Computed values

Calculations on K3Na5S4 in P-43m with PET-OMAD-S (machine-learned potential) (remark: doubtful: the cell is unstable against strain in DFT) yield a K0 of 24 GPa.
With PBEsol, we obtain for CuBr in Fm-3m a K0 of 67 GPa. Measurements on CuBr (zincblende, F-43m) find a bulk modulus of 39 GPa.
With r2SCAN, we obtain for AlMoNbTi in F-43m a K0 of 173 GPa.
Calculations on GeHfO4 in Cmmm with PET-OMat-S (machine-learned potential) yield a K0 of 206 GPa. In the lab, GeHfO4 (I41/a) shows a bulk modulus of 242 GPa.
Calculations on MgO5Ta3 in P-1 with r2SCAN yield a K0 of 161 GPa.
With r2SCAN, we obtain for ordered AlAs0.5P0.5 in R-3m a K0 of 99 GPa.
With PBEsol, we obtain for rock-salt BiY a K0 of 59 GPa.
Calculations on CdZnTe2 in P3m1 with PBEsol yield a K0 of 45 GPa.